HSE06+SOC gives In4GeS3 (I4/mmm, tetragonal) an intrinsic a-axis conductivity normalised by the relaxation time τ at room temperature of 630 ×10¹⁸ per Ω m s, an intrinsic a-axis conductivity normalised by the relaxation time τ at 600 K of 630 ×10¹⁸ per Ω m s, an intrinsic a-axis conductivity normalised by the relaxation time τ at 900 K of 620 ×10¹⁸ per Ω m s, a ratio of c-axis electrical conductivity to relaxation time at room temperature without doping of 370 ×10¹⁸ per Ω m s, a ratio of c-axis electrical conductivity to relaxation time at 600 K without doping of 370 ×10¹⁸ per Ω m s and a ratio of c-axis electrical conductivity to relaxation time at 900 K without doping of 370 ×10¹⁸ per Ω m s.
r²SCAN+SOC predicts that Ca3BN3 (P4/mmm) (remark: The undoped crystal's own electrons and holes change the coefficient by 10 μV/K or more up to 10¹⁸ per cm³ at 900 K, and the second set's often at heavier doping and lower temperature too. Those values hang on the gap, and on giving electrons and holes the same relaxation time. r2SCAN usually makes a gap too narrow. HSE06 gives these bands a gap of 1.32 eV) has an intrinsic a-axis conductivity normalised by the relaxation time τ at 600 K of 0.0014 ×10¹⁸ per Ω m s, an intrinsic a-axis conductivity normalised by the relaxation time τ at 900 K of 0.042 ×10¹⁸ per Ω m s, a ratio of c-axis electrical conductivity to relaxation time at 600 K without doping of 0.0012 ×10¹⁸ per Ω m s and a ratio of c-axis electrical conductivity to relaxation time at 900 K without doping of 0.034 ×10¹⁸ per Ω m s.